Calculated properties

* Sc6CrIr5 in Immm, #71: DFT (PBEsol) calculated bandgap 0.00 eV
* Ni-Hf-Si metallic glass (28 at.% Hf and 6 at.% Si, balance Ni): r2SCAN meta-GGA (remark: a learned potential made the glass) volumetric mass density 11.186 g cm⁻³, energy of formation -0.413 eV per atom
* YIn2(BO3)3 in P-3c1, #165: r2SCAN meta-GGA net magnetization 0.00 Bohr magnetons per atom
* PdPtTe3 in R-3, #148: r²SCAN+rVV10 ε″ (interband, 0.5 eV) 92, ε″ (interband, 0.75 eV) 51, ε″ (interband, 1 eV) 31, ε″ (interband, 1.25 eV) 24, ε″ (interband, 1.5 eV) 18, ε″ (interband, 2 eV) 17
* Cu2SiTe2Se in Cmc21, #36: r2SCAN meta-GGA longitudinal piezoelectric e constant maximised over direction 0.51 C m⁻², effective d33 along the optimum direction 4.8 pC/N, largest shear piezoelectric modulus d 8.5 pC/N, hydrostatic charge coefficient dh (absolute value) 2.7 pC/N, largest longitudinal open-circuit electric field per unit uniaxial stress 30.9 mV m/N, maximum piezoelectric coupling k² for the thickness mode 1.4 %
* WMoB in Fmmm: DFT (PBEsol) formation energy -0.34 eV per atom
* Ca2WMoO6 in C2/m, #12: HSE06 hybrid DFT largest absolute integrated magnetization in any Mo atomic sphere 1.59 Bohr magnetons, largest absolute integrated magnetization in any W atomic sphere 0.34 Bohr magnetons
* Mg14InGa in P4/mmm, #123: r2SCAN meta-GGA Ga 4p electron count per atom (filled states) 3.6, band center ε_4p − EF of occupied Ga states -2.42 eV